DFT results

| Formula | Symmetry | System | Method | Phonon thermal conductivity in the a direction inside one 100 nm grain [W/(m·K)] | κL along b in a single 100 nm grain [W/(m·K)] | c-axis lattice thermal conductivity of a single 100 nm grain [W/(m·K)] |
|---|---|---|---|---|---|---|
| PdPS | Pbcn | at 600 K | r²SCAN+rVV10 | 0.83 | 7.3 | 9.1 |
| monoclinic Na4ScSbO6 | C2, no. 5 | T/K = 600 | r2SCAN meta-GGA | 2.4 | 2.3 | 1.8 |
| NaGeSbO5 | C2/c | at 300 K | r2SCAN meta-GGA | 2.9 | 2.2 | 3.2 |
| triclinic ZnIn2Te3S | P1, no. 1 | T/K = 600 | r²SCAN+rVV10 | 1.3 | 1.3 | 1.4 |
| olivine-type Mn2SiSe4 | - | T/K = 600 | r2SCAN meta-GGA | 0.70 | 0.84 | 1.2 |
| monoclinic Sb2S3 | C2/m, no. 12 | T/K = 300 | r²SCAN+rVV10 | 0.81 | 3.7 | 0.39 |
| monoclinic Lu3BiO3 | C2/m, no. 12 | T/K = 300 | r2SCAN meta-GGA | 0.96 | 1.5 | 0.87 |
| 9R-BaMnO3 | R-3m | at 300 K | r²SCAN+U | 3.9 | 3.9 | 5.2 |
| tetragonal Al2SnTe | I-42d, no. 122 | T/K = 300 | r²SCAN+rVV10 | 7.1 | 7.1 | 5.8 |
| tetragonal Fe2GeO4 | I41/a, no. 88 | T/K = 600 | r²SCAN+U | 5.2 | 5.2 | 4.9 |
| orthorhombic Sc2InIrO8 | Cmmm, no. 65 | T/K = 300 | r2SCAN meta-GGA | 7.2 | 4.9 | 6.7 |
| orthorhombic NaMgH3 | Pnma, no. 62 | T/K = 300 | r2SCAN meta-GGA | 4.3 | 4.2 | 3.9 |
| Cu2InCrO4 | P-3m1 | at 600 K | r²SCAN+U | 7.5 | 7.5 | 9.0 |
| tetragonal Cu2HgSiSe4 | I-42m, no. 121 | T/K = 300 | r2SCAN meta-GGA | 0.97 | 0.97 | 0.67 |
| CuGaSeS | I212121 | at 600 K | r2SCAN meta-GGA | 1.8 | 1.9 | 1.8 |
| monoclinic Ba2VO(PO4)2 | C2/c, no. 15 | T/K = 300 | r²SCAN+U | 1.1 | 0.72 | 1.5 |